Q: What does GGA-PBEsol give for HfTaC2 (R-3m)?
A: The conventional cell volume (hexagonal axes) is 138.2 Å³, the number of atoms in the cell is 12 and the volume per atom is 11.52 Å³.

Task: estimate the r2SCAN+rVV10 result for Ag2Zr5Se11 (C2/m).
Answer: unit cell volume (36 atoms) 886.7 Å³ and volume per atom 24.63 Å³

Task: estimate the optB88-vdW result for tetragonal germanium phosphide.
Answer: conventional cell volume 76.56 Å³ and number of atoms in the cell 4

Task: estimate the GGA-PBEsol result for In1 Sb1 Te1 Zn1 (R3m).
Answer: unit cell volume (hexagonal axes) 377.8 Å³ and number of formula units Z 3